We ran HSE06 on Mo4V in R-3m and found that its computed VBM–CBM gap is 0.0 eV.